First-principles data

Q: What does the study of a defect in HSE06 (with r2SCAN+rVV10's lattice and size correction) give for the P_S defect in S1 Se1 W1 (P-3m1)?
A: The defect's acceptor level by HSE06, above the valence-band top is 0.31 eV and the defect's deepest level by HSE06, from the nearer band edge is 0.31 eV.

Task: estimate the the study of a defect in HSE06 (with r2SCAN+rVV10's lattice and size correction) result for As on Se's site in BiW2Se3SBr2Cl (C2).
Answer: defect's acceptor level by HSE06, above the valence-band top 0.40 eV and defect's deepest level by HSE06, from the nearer band edge 0.40 eV